Within r2SCAN+D3(BJ), V3Se4Te2 (P3m1, trigonal) (spins alternating (11-20) planes) is found to have a calculated bandgap of 0.00 eV.
Within r2SCAN, cadmium cyanamide (I-4m2, tetragonal) is found to have an enthalpy of formation of 0.02 eV/atom.
hexagonal LiO (P63/mmc) (-3% biaxial strain in the (10-10) plane) was studied in r2SCAN (remark: doubtful), where its directionally averaged hole effective mass (harmonic mean) equals 1.982 mₑ.
DyMoO4F (P2_1/c, monoclinic) (at 300 K) was studied in r2SCAN, where its phonon thermal conductivity in the a direction inside one 100 nm grain equals 1.9 W m-1 K-1, its single-grain lattice thermal conductivity κl (b axis, 100 nm grain) equals 1.6 W m-1 K-1 and its lattice thermal conductivity along the c axis within a single 100 nm grain equals 2.3 W m-1 K-1.
Mo2CrIr5 (Amm2) was studied in r2SCAN, where its largest on-site spin moment (sphere-integrated) equals 2.17 μ_B.
Within r2SCAN+U, CaCoAs2O7 (P2_1/c, monoclinic) is found to have a magnetization M of 0.00 μB per atom.
Within r2SCAN, NbRuAs (F-43m) is found to have an avg. Bader charge (Nb) of 1.33 e, an avg. Bader charge (Ru) of -0.77 e and an avg. Bader charge (As) of -0.56 e.
RhCu3 (Pmm2, orthorhombic) was studied in PBEsol, where its V/N equals 12.0 Å³ per atom.
Ru on the Mg site in LiMg2RuH7 (P6_3/mmc, hexagonal) (in equilibrium with the phases into which the crystal would decompose) was studied in r2SCAN with HSE06 band edges (remark: further charges may be stable), where its defect formation energy at the valence band maximum (q = -2) equals 11.03 eV, its defect formation energy at the valence band maximum (q = -3) equals 14.95 eV and its defect formation energy at the valence band maximum (q = -4) equals 19.25 eV.
YInSe2 (R-3m, rhombohedral) was studied in SevenNet-l3i5 (machine-learned potential), where its lowest Γ-point phonon frequency excluding acoustic modes (imaginary reported as negative) equals 33.59 cm-1.
Ca2RhSi2 (C2/m, monoclinic) was studied in r2SCAN, where its shear modulus μ equals 45.8 GPa, its tensile modulus equals 112 GPa, its Poisson's ratio (μ) equals 0.23, its density equals 3.87 g/cc, its bulk modulus (K) equals 64.5 GPa and its universal anisotropy index A^U equals 0.87.
Ca3Pt4Si4 (Immm, orthorhombic) was studied in r2SCAN, where its electronic density of states at the Fermi level N(EF) equals 0.47 per eV per atom.
Within r2SCAN+rVV10 shifted to the HSE06 gap, C6H8O5 (P2/c, monoclinic) is found to have an E_onset (direct absorption, α = 1/μm) of 4.16 eV, a calculated absorption threshold measured from the band-gap energy of 0.26 eV, an E_onset (direct absorption, α = 10/μm) of 4.48 eV, an α_dir(589 nm) of 0.00 per μm and an ideal solar cell efficiency for a 0.5 μm thick absorber with direct absorption only of 0.0 %.
boron nitride (F-43m, cubic) was studied in revPBE, where its enthalpy of formation equals -1.03 eV/atom. As measured, BN (F-43m) has a formation enthalpy of -266.8 kJ/mol (cubic (c-BN), 298 K, fluorine combustion calorimetry).
A neutral N interstitial in MgLaPt (P31m) (27-atom cell, from the pure elements) was studied in PET-OMAD-S (machine-learned potential), where its E_f equals -1.09 eV.
GeSi (P-6m2) was studied in r2SCAN, where its average ħω_LO equals 41 meV.